Calculated properties

Compound, Space group, Case, Functional, Mean transverse strain [%]
LaPdSi, P-6m2, -2.4% uniaxial strain along [1-100], r2SCAN, 0.983
SrCuSF, P4/nmm, uniaxial strain ε = -2.4% along [001], HSE06, 0.743